First-principles data

CaBeCO$_{2}$F$_{4}$ [C2, #5] was studied in r2SCAN, where its density ρ equals 2.20 g/cm3, its energy above the lowest-energy combination of other phases equals 84 meV atom⁻¹ and its cohesive energy (E$_{coh}$) equals 5.49 eV per atom. CsMo$_{2}$F$_{7}$ [P4/nbm, #125] was studied in r2SCAN, where its density ρ equals 4.38 g/cm3, its energy above the lowest-energy combination of other phases equals 5 meV atom⁻¹ and its cohesive energy (E$_{coh}$) equals 4.53 eV per atom. Tm$_{3}$W$_{2}$O$_{3}$S$_{4}$Cl$_{3}$ [P3, #143] was studied in vdW-DF-cx, where its density ρ equals 6.77 g/cm3 and its energy above the lowest-energy combination of other phases equals 11 meV atom⁻¹. Within r2SCAN+rVV10, Cs2PdAs2 [Cmcm] is found to have a density ρ of 5.23 g/cm3, an energy above the lowest-energy combination of other phases of -74 meV atom⁻¹ and a cohesive energy (E$_{coh}$) of 3.08 eV per atom. Within r2SCAN, YSbTe [P4/nmm] is found to have a density ρ of 6.61 g/cm3, an energy above the lowest-energy combination of other phases of -36 meV atom⁻¹, a cohesive energy (E$_{coh}$) of 4.27 eV per atom and a density of states at the Fermi level of 0.16 per eV per atom. V$_{2}$O$_{5}$ [C2, #5] was studied in r2SCAN, where its density ρ equals 2.27 g/cm3, its energy above the lowest-energy combination of other phases equals 46 meV atom⁻¹ and its cohesive energy (E$_{coh}$) equals 5.79 eV per atom. Measurements on V2O5 (Pmmn) find a density of 3.35 g/cm³ (298 K) and a cohesive energy of 5.6292 eV per atom (0 K). LaNi$_{9}$Si$_{2}$ [I4$_{1}$/amd, #141] was studied in r2SCAN, where its density ρ equals 8.14 g/cm3, its energy above the lowest-energy combination of other phases equals -30 meV atom⁻¹, its cohesive energy (E$_{coh}$) equals 5.03 eV per atom and its density of states at the Fermi level equals 0.54 per eV per atom. Within r2SCAN+U, La$_{4}$Fe$_{3}$O$_{12}$ [C2, #5] is found to have a density ρ of 5.75 g/cm3 and an energy above the lowest-energy combination of other phases of 188 meV atom⁻¹. rocksalt SnSb [Fm-3m, #225] was studied in vdW-DF-cx, where its density ρ equals 7.02 g/cm3, its energy above the lowest-energy combination of other phases equals 3 meV atom⁻¹ and its density of states at the Fermi level equals 0.44 per eV per atom. When it is measured, the density is 6.94 g/cm³ (B1). Within r2SCAN, Ruddlesden–Popper K$_{2}$Eu$_{2}$Ti$_{3}$O$_{10}$ is found to have a density ρ of 5.20 g/cm3, an energy above the lowest-energy combination of other phases of 21 meV atom⁻¹, a cohesive energy (E$_{coh}$) of 5.93 eV per atom and a density of states at the Fermi level of 0.36 per eV per atom. Y$_{2}$O$_{3}$ [R-3c, #167] was studied in r2SCAN, where its density ρ equals 5.15 g/cm3, its energy above the lowest-energy combination of other phases equals 50 meV atom⁻¹ and its cohesive energy (E$_{coh}$) equals 7.17 eV per atom. In the lab, Y2O3 (Ia-3) shows a density of 5.031 g/cm³ (theoretical density of full-dense solid). In the lab, Y2O3 (cubic, Ia-3) shows a cohesive energy of 7.2726 eV per atom (0 K). Within r2SCAN, Li4SiO4 [Cmcm] is found to have a density ρ of 2.48 g/cm3, an energy above the lowest-energy combination of other phases of -33 meV atom⁻¹ and a cohesive energy (E$_{coh}$) of 5.03 eV per atom. In experiments on Li4SiO4 (P21/m), the density is 2.392 g/cm³. Within r2SCAN, PbSeO3 [P21/m] is found to have a density ρ of 6.95 g/cm3, an energy above the lowest-energy combination of other phases of -57 meV atom⁻¹ and a cohesive energy (E$_{coh}$) of 3.89 eV per atom. In experiments on it, the density is 7 g/cm³ (monoclinic, 298 K). K$_{3}$CuC$_{4}$ [P4$_{2}$/mcm, #132] was studied in r2SCAN, where its density ρ equals 1.90 g/cm3, its energy above the lowest-energy combination of other phases equals 262 meV atom⁻¹ and its cohesive energy (E$_{coh}$) equals 4.38 eV per atom. Within vdW-DF3-opt2, InMoS$_{2}$ [P-6m2, #187] is found to have a density ρ of 5.66 g/cm3 and a density of states at the Fermi level of 0.418 per eV per atom. IrTeI [P3m1, #156] was studied in r2SCAN+rVV10, where its density ρ equals 8.86 g/cm3, its energy above the lowest-energy combination of other phases equals 58 meV atom⁻¹ and its cohesive energy (E$_{coh}$) equals 4.05 eV per atom. Zr2HS3Br3 [P1] was studied in r2SCAN+rVV10, where its density ρ equals 3.72 g/cm3, its energy above the lowest-energy combination of other phases equals 41 meV atom⁻¹ and its cohesive energy (E$_{coh}$) equals 4.50 eV per atom. Within r2SCAN, Mn4FeCo7Si4 [Amm2] is found to have a density ρ of 7.66 g/cm3, an energy above the lowest-energy combination of other phases of 20 meV atom⁻¹, a cohesive energy (E$_{coh}$) of 4.78 eV per atom and a density of states at the Fermi level of 0.34 per eV per atom. Ba2CuTeO6 [C2/m] was studied in r2SCAN, where its density ρ equals 6.57 g/cm3, its energy above the lowest-energy combination of other phases equals -20 meV atom⁻¹ and its cohesive energy (E$_{coh}$) equals 4.73 eV per atom. Mo$_{3}$Al$_{5}$ [P4/mmm, #123] was studied in PBEsol, where its density ρ equals 5.869 g/cm3, its avg. NN distance r$_{NN}$ equals 2.682 angstrom, its unit cell dimension a equals 3.793 angstrom, its cell parameter along the c axis equals 8.313 angstrom and its mean bond length between the Mo site and its 12 nearest neighbours equals 2.768 angstrom. Within r2SCAN, CuCd$_{2}$ScTe$_{4}$ [R3m, #160] is found to have a density ρ of 5.76 g/cm3, an energy above the lowest-energy combination of other phases of 62 meV atom⁻¹ and a cohesive energy (E$_{coh}$) of 3.08 eV per atom. Within r2SCAN, Co$_{2}$Rh$_{2}$Pt [P4$_{1}$2$_{1}$2, #92] is found to have a density ρ of 13.09 g/cm3, a cohesive energy (E$_{coh}$) of 5.26 eV per atom and a density of states at the Fermi level of 0.863 per eV per atom. Within r2SCAN+U+rVV10, MnCl$_{2}$ [P4$_{2}$/mnm, #136] is found to have a density ρ of 3.11 g/cm3. In experiments on MnCl2 (C19, R-3m), the density is 2.977 g/cm³. SrAl$_{2}$Te$_{4}$ [I422, #97] was studied in r2SCAN, where its density ρ equals 4.57 g/cm3, its energy above the lowest-energy combination of other phases equals 13 meV atom⁻¹ and its cohesive energy (E$_{coh}$) equals 3.58 eV per atom. Within r2SCAN+U, Sr$_{4}$Co$_{2}$O$_{7}$ [C2/m, #12] is found to have a density ρ of 5.37 g/cm3. TlAgPb2F6 [P3m1] was studied in r2SCAN, where its density ρ equals 7.89 g/cm3, its energy above the lowest-energy combination of other phases equals 56 meV atom⁻¹ and its cohesive energy (E$_{coh}$) equals 3.69 eV per atom. Within r2SCAN, Th3IrBe2Al3 [P-62m] is found to have a density ρ of 9.02 g/cm3, a cohesive energy (E$_{coh}$) of 5.30 eV per atom and a density of states at the Fermi level of 0.663 per eV per atom. Cr(OH)2F·H2O [P21] was studied in r2SCAN+U+rVV10, where its density ρ equals 2.75 g/cm3 and its energy above the lowest-energy combination of other phases equals 49 meV atom⁻¹. matlockite-type BaBrF [P4/nmm] was studied in r2SCAN, where its density ρ equals 5.13 g/cm3 and its energy above the lowest-energy combination of other phases equals -66 meV atom⁻¹. In experiments on it, the density is 4.96 g/cm³ (tetragonal). Within r2SCAN+rVV10, romarchite (SnO) is found to have a density ρ of 6.52 g/cm3, an energy above the lowest-energy combination of other phases of 39 meV atom⁻¹, a cohesive energy (E$_{coh}$) of 4.58 eV per atom and a density of states at the Fermi level of 0.02 per eV per atom. When SnO (P4/nmm) is measured, the density is 6.45 g/cm³ (tetragonal, 298 K) and the cohesive energy is 4.3188 eV per atom (tetragonal, 0 K). Within PBE, SnCSi [Cm] is found to have a density ρ of 4.733 g/cm3, an avg. NN distance r$_{NN}$ of 2.056 angstrom, a unit cell dimension a of 11.18 angstrom, a lattice parameter b of 3.236 angstrom, a cell parameter along the c axis of 6.445 angstrom and a β (conventional cell) of 107.2 degrees. ZrCoGeH [P4/nmm, #129] was studied in r2SCAN, where its density ρ equals 7.74 g/cm3, its energy above the lowest-energy combination of other phases equals -20 meV atom⁻¹, its cohesive energy (E$_{coh}$) equals 4.71 eV per atom and its density of states at the Fermi level equals 0.38 per eV per atom.